Formula  Symmetry  Method  Hull distance [meV atom⁻¹]  Cohesive energy [eV atom⁻¹]  Mass per unit volume [g/cm³]
monoclinic C₅H₈N₂O₄S  P2₁/c, no. 14  r²SCAN+rVV10  152  4.60  1.73